Calculated properties

derived from G0W0 from r²SCAN run on ordered GeTe0.5Se0.5 (R3m), gap: G0W0, wavelength: 1064, thickness: 500 finished: theoretical E_g^QP (G₀W₀) = 0.60 eV